First-principles data

Task: estimate the r2SCAN+rVV10 result for Rb4Ag3Cl10 (I4/mmm).
Answer: Rb 4p orbital occupancy per atom 6.0, rubidium 4p band centre (filled states only, Fermi level at zero) -9.52 eV, Ag 4d orbital occupancy per atom 9.5, silver 4d band centre (filled states only, Fermi level at zero) -3.62 eV, Cl 3p orbital occupancy per atom 5.6 and chlorine 3p band centre (filled states only, Fermi level at zero) -2.32 eV